formula & symmetry & functional & result \\
\hline
ordered Mg0.2Cd0.8S & I-4, #82 & r²SCAN+rVV10 & mean phonon frequency (Mg) 262 cm-1; mean phonon frequency (Cd) 99 cm-1; mean phonon frequency (S) 250 cm-1 \\
BaPtAsO6 & P312 & DFT (r2SCAN) & mean phonon frequency 364 cm-1; Debye temperature of the mean phonon frequency 698 K; widest phonon gap 54 cm-1; zero point energy 67.7 meV/atom; isochoric specific heat at 298 K 0.335 J/(g K) \\
V2Gd5O12 & C2, #5 & r²SCAN+U & mean phonon frequency (Gd) 139 cm-1; mean phonon frequency (V) 327 cm-1; mean phonon frequency (O) 417 cm-1 \\
PbBa2O3 & P-1, #2 & DFT (r2SCAN) & mean phonon frequency (Ba) 100 cm-1; mean phonon frequency (Pb) 101 cm-1; mean phonon frequency (O) 297 cm-1 \\
ZnNa2Si2O6 & Fdd2, #43 & DFT (r2SCAN) & mean phonon frequency (Na) 192 cm-1; mean phonon frequency (Zn) 193 cm-1; mean phonon frequency (Si) 590 cm-1; mean phonon frequency (O) 498 cm-1 \\
Zr6ScN8 & Fm-3m, #225 & DFT (r2SCAN) & mean phonon frequency (Sc) 324 cm-1; mean phonon frequency (Zr) 198 cm-1; mean phonon frequency (N) 479 cm-1 \\
TaO2 & I4_1/a, #88 & DFT (r2SCAN) & mean phonon frequency (Ta) 175 cm-1; mean phonon frequency (O) 442 cm-1 \\
MnOF2 & P21/c & r²SCAN+U & mean phonon frequency 280 cm-1; Debye temperature of the mean phonon frequency 537 K; widest phonon gap 818 cm-1; zero point energy 52.1 meV/atom; isochoric specific heat at 298 K 0.777 J/(g K) \\
ZrPbO3 & Pbam, #55 & DFT (r2SCAN) & mean phonon frequency (Pb) 71 cm-1; mean phonon frequency (Zr) 220 cm-1; mean phonon frequency (O) 359 cm-1 \\
ThSc3Rb3Te8 & R-3m, #166 & r²SCAN+rVV10 & mean phonon frequency (Rb) 73 cm-1; mean phonon frequency (Sc) 176 cm-1; mean phonon frequency (Th) 89 cm-1; mean phonon frequency (Te) 96 cm-1 \\
half-Heusler RuZrSb & - & DFT (r2SCAN) & mean phonon frequency (Zr) 139 cm-1; mean phonon frequency (Ru) 145 cm-1; mean phonon frequency (Sb) 132 cm-1 \\
4H-SnSe2 & - & r²SCAN+rVV10 & mean phonon frequency (Sn) 129 cm-1; mean phonon frequency (Se) 142 cm-1 \\